compound, space group, system, method, result, measured
CoIr2, #164, -, PBEsol+DMFT, Sommerfeld coefficient 18.387 mJ/(mol K²), -
Pt5CuP, #123, -, r2SCAN, energy above the ground-state hull 12 meV/atom; cohesive energy 5.38 eV/atom; D(EF) 0.71 per eV per atom; bare Sommerfeld coefficient 11.76 mJ/(mol K²); D_calc 17.11 g cm⁻³; formation energy per atom including spin-orbit coupling -0.257 eV/atom, -
La2Mg3N4, #11, -, "PET-MAD, harmonic, at constant volume, on a structure that the potential relaxed and DFT didn't", harmonic heat capacity at 298 K by a learned potential 182.7 J/(mol K), -
TiMn2Al5, #139, -, r2SCAN, energy above the ground-state hull 0.0 meV/atom; cohesive energy 4.03 eV/atom; D(EF) 0.28 per eV per atom; bare Sommerfeld coefficient 5.20 mJ/(mol K²); D_calc 4.18 g cm⁻³, -
TiIr4Al3, #139, -, r2SCAN, energy above the ground-state hull 18 meV/atom; cohesive energy 6.53 eV/atom; D(EF) 0.30 per eV per atom; bare Sommerfeld coefficient 5.60 mJ/(mol K²); D_calc 13.45 g cm⁻³; formation energy per atom including spin-orbit coupling -1.013 eV/atom, -
EuCo2Ga3, #63, -, r2SCAN, energy above the ground-state hull 3 meV/atom; cohesive energy 3.74 eV/atom; D(EF) 0.63 per eV per atom; bare Sommerfeld coefficient 8.94 mJ/(mol K²); D_calc 7.94 g cm⁻³, -
Y3Pd2Ag, #65, -, r2SCAN, energy above the ground-state hull 30 meV/atom; cohesive energy 4.60 eV/atom; D(EF) 0.67 per eV per atom; bare Sommerfeld coefficient 9.48 mJ/(mol K²); D_calc 7.33 g cm⁻³, -
MgAu2Zn2Ga2, #12, -, r2SCAN, energy above the ground-state hull 66 meV/atom; cohesive energy 2.68 eV/atom; D(EF) 0.22 per eV per atom; bare Sommerfeld coefficient 3.57 mJ/(mol K²); D_calc 9.48 g cm⁻³; formation energy per atom including spin-orbit coupling -0.249 eV/atom, -
Nb2CuAl, I4/mmm, -, PBEsol+DMFT, Sommerfeld coefficient 5.496 mJ/(mol K²), -
perovskite NaSbO3, Pnma, -, r2SCAN, vibrational entropy S_vib at T = 50 K 3.5 J/(mol K); vibrational entropy S_vib at T = 100 K 19.0 J/(mol K); vibrational entropy S_vib at T = 200 K 59.5 J/(mol K); vibrational entropy S_vib at T = 298 K 94.0 J/(mol K); vibrational entropy S_vib at T = 600 K 169.0 J/(mol K); vibrational entropy S_vib at T = 1000 K 230.0 J/(mol K), -
GaSnPo, #166, -, r2SCAN+rVV10, energy above the ground-state hull 48 meV/atom; cohesive energy 3.10 eV/atom; D(EF) 0.018 per eV per atom; bare Sommerfeld coefficient 0.12 mJ/(mol K²); D_calc 6.54 g cm⁻³; formation energy per atom including spin-orbit coupling -0.073 eV/atom, -
RbCo2Se2, I4/mmm, "(101) surface, 11.0 Å film", PBEsol+DMFT, Sommerfeld coefficient 33.990 mJ/(mol K²), -
BaCuO2, Cmcm, -, r2SCAN, constant-volume heat capacity at 50 K 22.8 J/(mol K); constant-volume heat capacity at 100 K 46.0 J/(mol K); constant-volume heat capacity at 200 K 74.0 J/(mol K); constant-volume heat capacity at 298 K 86.0 J/(mol K); constant-volume heat capacity at 600 K 96.0 J/(mol K); constant-volume heat capacity at 1000 K 98.4 J/(mol K), -
LaYIn2, #123, -, r2SCAN, energy above the ground-state hull 62 meV/atom; cohesive energy 3.80 eV/atom; D(EF) 0.51 per eV per atom; bare Sommerfeld coefficient 4.84 mJ/(mol K²); D_calc 6.57 g cm⁻³, -
NbS2, Pa-3, -, PBEsol+DMFT, Sommerfeld coefficient 12.126 mJ/(mol K²), NbS2 (phase not stated): Sommerfeld coefficient 10.71 mJ/(mol K²)
CrRh3Pt2, #8, -, PBEsol+DMFT, Sommerfeld coefficient 23.520 mJ/(mol K²), -